r²SCAN+rVV10 shifted to the HSE06 gap predicts that W2MoSe2S4 (P-6m2, #187) has a long-wavelength limit of the optical refractive index n_∞ of 3.37, a clamped-ion dielectric permittivity ε(∞) of 11.3, a refractive index n (λ = 589 nm) of 4.35, a long-wavelength birefringence of 0.739, a birefringence Δn at 589 nm of 1.797 and a direct absorption edge (α = 1 μm⁻¹) of 2.09 eV.
r²SCAN+rVV10 with HSE06 band edges gives a cubic strontium chloride (111)/cubic hafnium oxide (110) stack, fit 3 a valence band lineup (SrCl2 measured from HfO2) of -0.0765 eV and a conduction band lineup (SrCl2 measured from HfO2) of 1.14 eV.
HSE06 predicts that interstitial hydrogen paired with yttrium replacing hafnium in monoclinic HfO2 has a μ_spin(q = +1) of 1 μ_B, a μ_spin(q = 0) of 0 μ_B and a μ_spin(q = -2) of 0 μ_B.
r²SCAN gives the (0 0 1) surface of Li2MgPd2 (I4/mmm, #139) a vacuum work function of 2.8 eV.
r²SCAN gives Ti3IrPdIn3 (P-6, #174) a basal-plane ρ_e-ph at room temperature of 163.5 uOhm cm, a ρ_ph(300 K) along c of 100.7 uOhm cm, a total EPC strength λ of 0.686 and an electron mean free path λ (300 K) of 2.056 nm.
r²SCAN predicts that Li3NiS8 (R-3) has a magnetization M of 0.0 μB/atom.
r²SCAN predicts that the (1 0 2) surface of akermanite Ca2MgSi2O7 (remark: perhaps lowered by a distortion) has an E_surf of 1.1 J m-2.
r²SCAN+U gives BiRuO4 (P2_1/c, #14) a mean atomic volume of 13 Å³ per atom.
HSE06 predicts that CdSn2S3 (I4/mmm) (I4/mmm order) has a calculated electronic band gap of 0.0 eV.
r²SCAN+rVV10 predicts that tetragonal krypton difluoride (101) on a Ruddlesden-Popper Ca3Ti2O7 (100) substrate has an ideal work of separation of 0.88 J m-2, a d_min (film–substrate) of 2.21 Å and an interfacial dipole shift of 3.05 eV.
r²SCAN+rVV10 predicts that BaHgPaBr6 (P-31c, #163) has an E_above_hull of 122 meV per atom, a cohesive energy of 3.75 eV atom⁻¹, a ρ_calc of 4.61 g/cm^3 and a DFT+SOC formation energy of -1.654 eV atom⁻¹.
GGA-PBEsol gives Mg3Zn2S5 (R-3m, #166) a minimum optical phonon frequency ω_min at the Γ point (imaginary modes negative) of 67.74 cm⁻¹.
r²SCAN gives Ti2RhGa2 (P4/mbm, #127) a reflectance (λ = 450 nm) of 55 %, a reflectance (λ = 550 nm) of 55 %, a reflectance (λ = 633 nm) of 55 % and a reflectance (λ = 650 nm) of 53 %.
r²SCAN predicts that NaCu2(SeO4)2(OH)2 (C2/m, #12) has a volume scaling exponent of the magnetic moment of -0.07 and a B of 47.0 GPa.
r²SCAN predicts that interstitial magnesium in a-Si3N4 (averaged over sites, E_F − E_v = 0, μ(Mg) = E(hcp Mg) per atom) (remark: the same calculation in HSE06 failed its lab check in oxides; a learned potential made the glass) has a defect formation energy E_f in the +2 charge state of -2.18 eV, a defect formation energy E_f in the +1 charge state of -0.62 eV and a defect formation energy E_f in the 0 charge state of 1.24 eV.
HSE06 + spin-orbit coupling predicts that free carriers (electrons) in Cs2Zn3S4 (Ibam, #72) has a max. power factor/τ (T = 600 K) of 16 ×10¹⁰ W/(m K² s).
r²SCAN predicts that Ti2Ta2Co (I4/mmm) has a spectral position of the reflectivity minimum of 410 nm and a dip reflectance of 51 %.
r²SCAN+rVV10 predicts that Ba4Pd (I4/mmm) has an average Ba Bader charge of 0.49 e and an average Pd Bader charge of -1.82 e.
HSE06 + spin-orbit coupling gives free holes in Al(SO4)F (C2/c, #15) a max. power factor/τ (T = 300 K) of 12 ×10¹⁰ W/(m K² s), a max. power factor/τ (T = 600 K) of 20 ×10¹⁰ W/(m K² s) and a max. power factor/τ (T = 900 K) of 24 ×10¹⁰ W/(m K² s).
r²SCAN predicts that MgVF6 (P4/mmm) (P4/mmm order with 67% unlike pairs) has a ρ_calc of 2.817 g/cm^3 and an average nearest-neighbor distance of 1.845 Å.
AMSET without the carriers' screening of phonons (r²SCAN's bands fitted to HSE06's, without spin-orbit coupling) gives PtSnSe (P2_13, #198) (temperature: 600, bands: hse06, carriers: holes, doping: 19) a POP share of the total hole scattering rate at 600 K (pure crystal) of 87 %, a polar optical phonon scattering rate of holes in the pure crystal at 600 K of 31.7 per ps, a σ (p = 10¹⁹ cm⁻³, 600 K, AMSET) of 210 S/cm and an AMSET-predicted Seebeck coefficient α at n_h = 10¹⁹ cm⁻³ and T = 600 K of 449 μV/K.
r²SCAN gives Sr6CaH12 (R-3, #148) an average Sr Bader charge of 1.42 e, an average Ca Bader charge of 1.43 e and an average H Bader charge of -0.82 e.
r²SCAN+rVV10 predicts that BaAg3Sb2 (C2/m) has a mean interband ε″ (800–2500 nm) of 12.
r²SCAN gives NbVSnC (P-3m1) a shear modulus G of 79 GPa and an elastic modulus (E) of 202 GPa.
r²SCAN predicts that B19 WIr (Pmma) (at 600 K) has a phonon frequency at which cumulative κ_lat reaches 50% of the total of 121 cm⁻¹ and a phonon frequency at which cumulative κ_lat reaches 90% of the total of 158 cm⁻¹.
r²SCAN predicts that a neutral Pd vacancy (site 3 of 4) in Pd9Cu2Bi (P4/mmm) (24-atom cell) has a mean radial displacement of the defect's first coordination shell (positive outward) of -0.065 Å and a max. displacement of host atoms of 0.105 Å.
r²SCAN gives K3IF8 (I4/mmm, #139) an electron effective mass in the ab plane of 3.4 mₑ and a m_e* along c of 6.5 mₑ.
HSE06 predicts that neutral interstitial carbon in MgAg8Sn2 (P-1, #2) (33-atom supercell, referenced to the pure elements) (remark: doubtful: it includes the strain energy of another functional's geometry) has a formation energy E_f of 4.0 eV.
r²SCAN gives Y3Mg2Ni2 (Cmmm, #65) (remark: metallic, and in good metals electrons carry most of the heat) a bulk/shear modulus ratio of 1.87, a longitudinal acoustic velocity of 4.65 km s⁻¹, a shear wave velocity of 2.60 km s⁻¹, a mean acoustic wave velocity of 2.89 km s⁻¹, a θ_D of 303 K and a minimum lattice thermal conductivity κ_min of 0.68 W/m-K.
r²SCAN gives Dy2O2Te (I4/mmm, #139) a pressure coefficient of the highest-frequency mode of 5.7 cm-1/GPa, a −∂ln ν/∂ln V for the topmost phonon mode of 0.95, a lowest mode gamma of vibrations at 50 cm-1 or higher of 0.75 and an incompressibility of 87 GPa.
r²SCAN+U+rVV10 predicts that Cs3CrBr6 (P2_1/c, #14) has an average Cs Bader charge of 0.85 e, an average Cr Bader charge of 1.52 e and an average Br Bader charge of -0.68 e.
r²SCAN gives Sr3Mg2Cu4 (C2/m, #12) a ρλ along the worst axis of 36.1 ×10⁻¹⁶ Ω m².